Calculated properties

PET-MAD-S 1.6 (machine-learned potential) predicts that Ag2VPO6 (C2/m) (+1% biaxial strain in the (100) plane) has a strain energy Es of 1.468 meV/atom and an average in-plane stress (tensile positive) of 1.888 GPa.
r²SCAN gives rhombohedral perovskite AlBiO₃ (under uniaxial strain of +2.4% in the [112̄0] direction, other dimensions fixed) a strain energy Es of 5.620 meV/atom and a uniaxial stress σ (positive in tension) of 7.097 GPa.
MACE-MPA-0 (machine-learned potential) predicts that RhNb₂Ta₃ (P4/mmm) (ε_biax = +1.5% in the (001) plane) has a strain energy Es of 8.609 meV/atom and an average in-plane stress (tensile positive) of 5.110 GPa.
EAM (force field) predicts that D022 Pd₃Ta (uniaxial [100] strain of +1.2%) has a strain energy Es of -0.782 meV/atom and a uniaxial stress σ (positive in tension) of -1.271 GPa.
GFN1-xTB (tight binding) predicts that BeTe (beryllium telluride) (F4̄3m) (uniaxial [110] strain of -2.4%) has a strain energy Es of 5.996 meV/atom and a uniaxial stress σ (positive in tension) of -3.766 GPa.
r²SCAN gives SiN2 (Pa-3) (+1.2% biaxial strain in the (001) plane) a strain energy Es of 5.128 meV/atom and an average in-plane stress (tensile positive) of 9.674 GPa.
PET-OMat-S (machine-learned potential) gives Hf₂Te (C2/m) (under biaxial strain of +3% in the (001) plane, other dimensions fixed) a strain energy Es of 23.77 meV/atom and an average in-plane stress (tensile positive) of 4.786 GPa.
PET-OMAD-S (machine-learned potential) predicts that Ag₂SrSi₂ (I4/mmm) (under biaxial strain of +2% in the (001) plane, other dimensions fixed) has a strain energy Es of 7.570 meV/atom and an average in-plane stress (tensile positive) of 3.005 GPa.
r2SCAN+rVV10 predicts that AuAlS2 (P2/c) (+2.25% uniaxial strain along [001]) has a strain energy Es of 3.563 meV/atom and a uniaxial stress σ (positive in tension) of 2.692 GPa.
GGA-PBEsol predicts that PtLaSbO₆ (P312) (under biaxial strain of +1.6% in the (0001) plane, other dimensions fixed) has a strain energy Es of 8.221 meV/atom and an average in-plane stress (tensile positive) of 5.767 GPa.
rigid-ion Morse (force field) predicts that CaO (calcia) (P6₃/mmc) (under biaxial strain of +1.5% in the (0001) plane, other dimensions fixed) has a strain energy Es of 4.845 meV/atom and an average in-plane stress (tensile positive) of 3.636 GPa.
SevenNet-l3i5 (machine-learned potential) gives Al₂PtNi (P4/mmm) (uniaxial [001] strain of +1.6%) (remark: doubtful: it relaxed to a cell whose proportions differ from the given one's by over 8%) a strain energy Es of 1.020 meV/atom and a uniaxial stress σ (positive in tension) of 1.576 GPa.